formula; symmetry; system; functional; net magnetic moment μ [μB/atom]
NbMnFeAl; F-43m; (110) surface, 4.2 Å film; HSE06; 1.20
MnPt3Zn2; P4/mmm; -; r2SCAN; 0.00